Compound; Space group; System; Method; Result
C7H14ClNO2; P21/m, No. 11; -; r2SCAN+rVV10 shifted to the HSE06 gap; "refractive index at 589 nm for light polarized along b 1.60; refractive index along the c axis at 589 nm 1.65; refractive index n at 589 nm for polarisation normal to (100) 1.65"
monoclinic SiP2O7; P21/c; (100) surface, ending in 2 O over O and O, from the bulk band edges; r2SCAN; surface electron affinity χ 2.35 eV
Pm-3m ZrRh3(100) on Pm-3m BaMoO3(100); -; -; r2SCAN+rVV10; "work of separation 3.61 J m⁻²; minimum atom–atom distance between film and substrate 2.02 Å; interfacial contact potential 1.26 eV"
FrGdZnPo3; Cmcm; -; r2SCAN+rVV10; "Fr-site Vzz 8.60 ×10²¹ V/m²; electric field gradient asymmetry η at the francium nucleus 0.49; Gd-site Vzz 4.64 ×10²¹ V/m²; electric field gradient asymmetry η at the gadolinium nucleus 0.36; modulus of the gadolinium nuclear quadrupole coupling e²Qq/h 143 MHz; maximum gadolinium nuclear quadrupole resonance (NQR) frequency 72.8 MHz"
CoTe6O13; P-1, No. 2; absolute temperature 300 K; r2SCAN+U; "frequency ω at which the normalized cumulative κL reaches 50% 35 cm⁻¹; frequency ω at which the normalized cumulative κL reaches 90% 145 cm⁻¹"
Sc(0001)/Si2N2O(110) interface; -; -; r2SCAN+rVV10 with HSE06 band edges; n-type SBH 2.91 eV
Mn3Co8Si5; Pm-3m, No. 221; -; r2SCAN+DMFT at 600 K with a fixed double counting; "magnetic-ion contribution to the states at the poorer edge of the DMFT gap (0 if there is no gap or a wide band sets it) 0.00 %; mean long-time local moment on manganese in dynamical mean-field theory 3.27 μB"
V4SbSe8; I-4m2, No. 119; neutral H in an interstitial position, 26 atoms per supercell, pure elements as reference; MACE-MPA-0 (machine-learned potential); defect formation enthalpy ΔHf 0.45 eV
BaZnGa; P-6m2; -; vdW-DF3-opt1; lowest ω_opt(Γ) (< 0 if imaginary) 78.76 cm⁻¹
WTa2Al8; C2/m; -; AM05; density of electronic states g(E) within roughly 0.4 eV on either side of the Fermi level 0.398 states/eV per atom
RbNaBi2O4; C2; -; r2SCAN shifted to the HSE06 gap; "refractive index at 589 nm for light polarized along b 1.96; refractive index at 589 nm nearly normal to the bc plane 2.02; principal refractive index at 589 nm (axis inclined 6° to c) 2.14"
Sr5Al5Sn; P-6m2, No. 187; -; r2SCAN; "reflectance dip wavelength 400 nm; R at the reflectance dip 49 %"